Calculated properties

compound	space group	method	unit cell volume [Å³]	number of atoms in the cell
tetragonal IrNbTa	I4mm	r2SCAN	100.8	6